DFT results

Task: estimate the PET-MAD-S 1.6 (machine-learned potential) result for SnAuNi2 (Cmcm).
Answer: unit-cell volume (16 atoms) 231.4 Å³

Task: estimate the LDA result for MgPbPF (P4/nmm).
Answer: cell volume V 149.2 Å³ and number of formula units Z 2

Q: What does r²SCAN give for In2PO5 (P-1)?
A: The unit cell volume (16 atoms) is 201.0 Å³.

Q: What does r²SCAN give for PtSn2O6 (Pnnm)?
A: The cell volume V is 238.0 Å³ and the number of atoms in the cell is 18.

Task: estimate the WC result for Mg2Si (Fm-3m).
Answer: cell volume V (Z = 4) 255.3 Å³

Q: What does GGA-PBEsol give for Au5Mo (Cmmm) (remark: not the ground state)?
A: The cell volume (12 atoms) is 202.0 Å³.

Q: What does r²SCAN give for SnRuTiMg (F-43m)?
A: The unit cell volume (16 atoms) is 263.5 Å³.

Q: What does r²SCAN give for Cu4Nb5Zr2Sc (P4/mmm)?
A: The unit cell volume is 203.9 Å³ and the number of atoms in the cell is 12.